Calculated properties

TaNb₂Te₅ [C2/m, monoclinic] / r²SCAN+rVV10 / largest atomic moment 0.99 μB / magnetisation 0.00 T / size of the spin polarisation at Fermi level 0.00 % / lead of parallel spins over the best other order -29 meV per magnetic atom
tetragonal scheelite BiVO₄, Ce at the Bi position, in the growth environment that most promotes this defect / r²SCAN with HSE06 band edges / formation energy with Fermi level at valence band top (charge +1) -1.67 eV / formation energy with Fermi level at valence band top (charge 0) 0.20 eV / formation energy with Fermi level at valence band top (charge -1) 3.55 eV
AgPtInO₄ [Imma, orthorhombic] / DFT (r2SCAN) / field gradient Vzz (Ag) 3.04 ×10²¹ V/m² / field gradient's asymmetry (Ag) 0.23 / field gradient Vzz (In) -13.2 ×10²¹ V/m² / field gradient's asymmetry (In) 0.85 / quadrupole coupling size (In) 246 MHz / highest NQR line (In) 38.4 MHz
C₆H₈Br₂O₂S [P1̄, triclinic] / DFT (r2SCAN) / r2SCAN gap without the coupling 3.50 eV
Zr₄AuGaN₂ [P6̄m2, hexagonal] / MACE-MPA-0 (machine-learned potential) / energy of formation -1.13 eV/atom
Ba₂Ca₂Sb₂S [I4/mmm, tetragonal] / r²SCAN+rVV10 / distance to the next valence band 0.00 eV
La₂Co₃NiAs₄ [P4̄m2, tetragonal] / DFT (r2SCAN) / states at the Fermi level 0.44 per eV per atom
(1 0 0) spinel MgCr₂O₄ surface, top layer a half-occupied layer of Cr, then 2 O, from the bulk band edges / r²SCAN+U / surface ionization energy 6.81 eV
Sc₅C [R3̄m, rhombohedral] / DFT (r2SCAN) / net moment 0.39 μB/atom
Fm-3m Li2Te(111) on R-3m B6O(10-11), fit 2 / r²SCAN+rVV10 / work of separation 1.26 J/m² / shortest distance across 1.80 Å / interface dipole -2.26 eV
Sn₃GeTe₄ [P2/c, monoclinic], +3% axial strain in the [001] direction / mTASK / onset of strong absorption (10 per μm) 1.012 eV / reflectance at 589 nm 66.70 % / refractive index at 589 nm 5.079 / extinction coefficient at 589 nm 4.905 / refractive index at 193 nm 0.784 / extinction coefficient at 193 nm 1.364
Rb₂ThTeO₆ [Fm3̄m, cubic] / r²SCAN + spin-orbit coupling / valence split off energy 0.018 eV / valence spin splitting 0.00 meV / valence spin splitting coefficient α 0.00 eV Å / conduction spin splitting 0.00 meV / conduction spin splitting coefficient α 0.00 eV Å
RaV₂(P₂O₇)₂ [P1̄, triclinic] / hybrid DFT (HSE06) / calculated least direct gap 3.26 eV / calculated band gap with spin-orbit coupling 3.22 eV
La₂HfN₂S₂ [I4/mmm, tetragonal] / r²SCAN + spin-orbit coupling / valence spin splitting 0.00 meV / valence spin splitting coefficient α 0.00 eV Å / conduction spin splitting 0.00 meV / conduction spin splitting coefficient α 0.00 eV Å
K2P3 [Fddd] / r²SCAN+rVV10 / electrons per atom (filled shells, K 3p) 6.0 / band centre from the valence band top (filled shells, K 3p) -14.49 eV / electrons per atom (filled shells, P 3p) 3.8 / band centre from the valence band top (filled shells, P 3p) -3.27 eV
ZnHfCl₆ [P3̄1c, trigonal] / r²SCAN+rVV10 / distance to the next valence band 0.00 eV
(0 0 1) PtS₂ surface [Fd3̄m, cubic], 10.0 Å thick film / DFT (r2SCAN) / surface ionization energy 5.84 eV
K4LaAc3Se8 [R-3m] / r²SCAN+rVV10 / nearest neighbours (La–Se) 3.05 Å / nearest neighbours (Ac–Se) 3.11 Å / nearest neighbours (K–Se) 3.34 Å
HfTa2Nb2 [R-3m] / DFT (r2SCAN) / width of hyperbolic range 0.00 eV / mean interband ε2 from 800 to 2500 nm 51
Sr2GaSbS5 [Pnma], (011) surface / r²SCAN+rVV10 / surface energy 0.38 J/m2
Sm₃NiAlS₇ [P6₃, hexagonal] / DFT (r2SCAN) / largest spin moment within a sphere without 4f moments 1.38 μB / mean spin splitting in the top 1 eV of filled states 0.022 eV / mean spin splitting in the bottom 1 eV of empty states 0.009 eV / best other order less best altermagnet 0.0 meV per magnetic atom
CaZrS₃ [Pnma, orthorhombic] / r²SCAN shifted to the HSE06 gap / refractive index at 589 nm (along a) 3.15 / refractive index at 589 nm (along b) 3.04 / refractive index at 589 nm (along c) 3.14
CaGa₂S₄ [Cccm, orthorhombic], conduction electrons / r²SCAN + spin-orbit coupling / Seebeck coefficient at 900 K (doping 1e+18 per cm³) -662 μV/K / Seebeck coefficient at 900 K (doping 1e+19 per cm³) -464 μV/K / Seebeck coefficient at 900 K (doping 1e+20 per cm³) -271 μV/K / Seebeck coefficient at 900 K (doping 1e+21 per cm³) -102 μV/K
Y2PdSi3 [Fmmm] / DFT (r2SCAN) / mean Bader charge (Y) 1.73 e / mean Bader charge (Pd) -1.46 e / mean Bader charge (Si) -0.66 e